formula & space group & system & method & theoretical band gap [eV] & measured \\
\hline
rock-salt RbBr & Fm-3m & on the r2SCAN+rVV10 structure & LAK & 4.85 & band gap 7.4 eV (rocksalt) \\
C16H12N8Se2 & P-1 & at 3 GPa & rVV10 & 1.73 & - \\
triclinic Bi$_5$SbWO$_{12}$ & P1 & (010) in-plane biaxial strain of +3% & HSE & 3.36 & - \\
C19H13ClN2 & P-1 & - & HSE & 3.37 & - \\